First-principles data

Calculations on (H3O)ZnAsO4 (P1) with DFT-r2SCAN yield a net magnetization of 0.00 μB/atom.
Calculations on CrOCl2 (Immm) with r2SCAN+U (remark: the magnetic order is undecided) yield a net magnetization of 0.50 μB/atom.
With DFT-r2SCAN, we obtain for LuY2C6 (I4/mmm) a net magnetization of 0.00 μB/atom.
Calculations on GaAl3P4 (P21) with r2SCANh yield a net magnetization of 0.00 μB/atom.
With DFT-r2SCAN, we obtain for Li3H (R-3m) a net magnetization of 0.00 μB/atom.
Calculations on Li2BaGeS4 (I-42m) with DFT-r2SCAN yield a net magnetization of 0.00 μB/atom.
Calculations on KAg3Te2 (P321) with r2SCAN+rVV10 yield a net magnetization of 0.00 μB/atom.
Calculations on InAlSiS4 (Fdd2) with DFT-r2SCAN yield a net magnetization of 0.00 μB/atom.
With r2SCAN+U, we obtain for Co3Sb4O6F6 (R3) a net magnetization of 0.00 μB/atom.
With DFT-r2SCAN, we obtain for CsLiSO3·2H2O (Cm) a net magnetization of 0.00 μB/atom.
Calculations on GaZrTe (P4/nmm) with DFT-r2SCAN yield a net magnetization of 0.00 μB/atom.
With HSE06+D3, we obtain for (C4H8O2)(Cl2) (C2/m) a net magnetization of 0.00 μB/atom.
With DFT-r2SCAN, we obtain for Li2CaBeN2 (P-421m) a net magnetization of 0.00 μB/atom.
Calculations on Mn3PdB4 (Pm) with DFT-r2SCAN yield a net magnetization of 0.00 μB/atom.
With LAK, we obtain for CdFeO2 (P4/mmm) (at the lattice parameters of MgCdO2) a net magnetization of 1.01 μB/atom.
With DFT-r2SCAN, we obtain for ZnNb2S4 (F-43m) a net magnetization of 0.00 μB/atom.
With r2SCAN+D4, we obtain for Hg2CdBrF5 (P3m1) a net magnetization of 0.00 μB/atom.
With DFT-r2SCAN, we obtain for VOs3Rh2 (P-62m) a net magnetization of 0.00 μB/atom.
With DFT-r2SCAN, we obtain for NaAlSi2N4 (P21) a net magnetization of 0.00 μB/atom.
With DFT-r2SCAN, we obtain for LiSi11BO24 (P1) a net magnetization of 0.00 μB/atom.
Calculations on Rb2LaLuO4 (P2/m) with DFT-r2SCAN yield a net magnetization of 0.00 μB/atom.
Calculations on PbAu2Cl8 (I422) with r2SCAN+rVV10 yield a net magnetization of 0.00 μB/atom.
With DFT-r2SCAN, we obtain for PdCd4 (Im-3m) a net magnetization of 0.00 μB/atom.
With r2SCAN+rVV10, we obtain for BiIO4 (C2/m) a net magnetization of 0.00 μB/atom.